First-principles data

PET-OMat-S+D3(BJ) (machine-learned potential) predicts that BeCdSnSiP4 [I-4] has a unit cell volume (Z = 2) of 324.6 Å³ and a volume per atom of 20.29 Å³.
r2SCAN+rVV10 gives orthorhombic NbSrO₃ a unit cell volume of 259.6 Å³ and a number of formula units Z of 4.
LDA gives In₂CO [No. 156] a unit cell volume of 63.66 Å³ and a number of formula units Z of 1.
r2SCAN0 predicts that Pt₂NaS₃ [No. 166] has a unit cell volume (hexagonal axes) of 731.8 Å³, a number of formula units Z of 6 and a volume per atom of 20.33 Å³.
r2SCAN predicts that Mo₅GeB₂ [No. 140] has a unit cell volume of 411.2 Å³ and a number of atoms in the cell of 32.
r2SCAN+SOC gives LuKTe₂ [No. 194] a unit cell volume of 276.0 Å³, a number of atoms in the cell of 8 and a volume per atom of 34.50 Å³.
r2SCAN predicts that KAlSe2 [I4/mcm] has a unit cell volume of 419.5 Å³ and a number of atoms in the cell of 16.
WC predicts that cubic perovskite RuSrO₃ has a unit cell volume of 59.71 Å³ and a number of formula units Z of 1.
PBEsol gives PbCaCl₄ [No. 123] a unit cell volume (6 atoms) of 155.7 Å³ and a volume per atom of 25.94 Å³.
r2SCAN+rVV10 predicts that BPBr6 [Pnma] has a unit cell volume of 930.9 Å³ and a number of formula units Z of 4.
r2SCAN+rVV10 predicts that BiSrBSe₄ [No. 12] has a unit cell volume (Z = 4) of 743.4 Å³.
r2SCAN gives Ca3Cu8Ag [R3m] a unit cell volume (hexagonal axes, Z = 3) of 576.0 Å³.
r2SCAN gives wurtzite BeSe a unit cell volume (4 atoms) of 69.07 Å³ and a volume per atom of 17.27 Å³.
LDA predicts that GaHgZnNaO₄ [No. 82] has a unit cell volume of 211.2 Å³ and a number of formula units Z of 2.
r2SCAN gives PdNdSb [No. 194] a unit cell volume of 146.5 Å³ and a number of atoms in the cell of 6.
r2SCAN gives TiS2 [I4/m] a unit cell volume (Z = 8) of 541.3 Å³ and a volume per atom of 22.55 Å³.